DFT results

According to HSE06, the Si 2p3/2 XPS peak of pentaniobium trisilicide (I4/mcm, #140) has a Fermi-referenced E_B of 98.98 eV.

At the r²SCAN level, the Y 3d XPS peak of YRh3C (Pm-3m, #221) (reference: yttrium, in space group 194) shows a Fermi-referenced E_B of 156.11 eV, a core-level ΔE_b of 0.31 eV, a core-level binding energy shift due to initial-state effects of -0.48 eV and a relaxation contribution to the binding energy shift of 0.79 eV.